titanium nickel germanide (TiNiGe) (P-62m)
functional: r²SCAN+rVV10
volume of the conventional unit cell: 122.2 Å³
number of atoms in the cell: 9

lanthanum nickel arsenide (LaNiAs2) (I-4m2)
functional: r²SCAN
volume of the unit cell (Z = 2): 164.0 Å³

Zr4C3O (Cmmm)
functional: PBEsol
cell volume: 200.2 Å³
number of formula units Z: 2

Sn2Si2CGe3 (Pmm2)
functional: r²SCAN
volume of the conventional unit cell: 170.9 Å³
number of atoms in the cell: 8

calcium iridium silicide (Ca2Ir3Si) (R-3m)
functional: r²SCAN
cell volume V (hexagonal axes, Z = 3): 309.4 Å³

Ca-Ir-Sn compound CaIrSn (P4/nmm)
functional: r²SCAN
unit cell volume: 138.6 Å³
number of atoms in the cell: 6

ordered AlSb0.5As0.5 (P-6m2)
functional: PBEsol
unit-cell volume: 245.8 Å³
number of atoms in the cell: 12

Rh-Cu-Al compound Rh3CuAl4 (Pmmm)
functional: r²SCAN
unit-cell volume: 105.5 Å³
number of atoms in the cell: 8

SrNbSi2O7 (C2)
functional: r²SCAN
volume of the unit cell (Z = 2): 277.0 Å³

palladium ditelluride (Pa-3)
functional: PBE
unit-cell volume (Z = 4): 299.4 Å³
volume per atom: 24.95 Å³

Y-Al compound Y3Al (Pmmn)
functional: r²SCAN
cell volume (Z = 2): 220.2 Å³
volume per atom: 27.52 Å³

delafossite CuAlO2 (R-3m)
functional: PBEsol
unit cell volume (hexagonal axes): 119.1 Å³
number of atoms in the cell: 12
volume per atom: 9.927 Å³